First-principles data

r²SCAN+rVV10 predicts that trigonal Sr6N3HI2 (space group P-3m1, No. 164) has an electron density-of-states effective mass of 1.9 m_0, an effective conduction band density of states (300 K) of 6.3e+19 per cm³, an energy separation between the two lowest conduction bands of 0.02 eV, a mh of 14 m_0, a hole DOS effective mass of 25 m_0 and an effective density of states for holes at room temperature of 3.2e+21 per cm³.
r²SCAN+rVV10 gives orthorhombic CsCe2CuS4 (space group Cmcm, No. 63) an electron density-of-states effective mass of 0.84 m_0, an effective conduction band density of states (300 K) of 1.9e+19 per cm³, a ΔE to next CB (same spin) of 0.12 eV, a spin splitting between the conduction band edges of 0.11 eV, a hole DOS effective mass of 18 m_0 and an effective density of states for holes at room temperature of 1.8e+21 per cm³.
r²SCAN+rVV10 predicts that triclinic CsPuHBr6 (space group P1, No. 1) has an electron density-of-states effective mass of 13 m_0, an effective conduction band density of states (300 K) of 1.2e+21 per cm³, a ΔE to next CB (same spin) of 0.22 eV, a mh of 5.5 m_0, a hole DOS effective mass of 4.7 m_0 and an effective density of states for holes at room temperature of 2.6e+20 per cm³.
r²SCAN+U predicts that Rb3Pb2CoF9 (space group P-3m1) has an electron density-of-states effective mass of 5.8 m_0, an effective conduction band density of states (300 K) of 3.5e+20 per cm³, a ΔE to next CB (same spin) of 0.22 eV, a mh of 25 m_0, a hole DOS effective mass of 17 m_0 and an effective density of states for holes at room temperature of 1.8e+21 per cm³.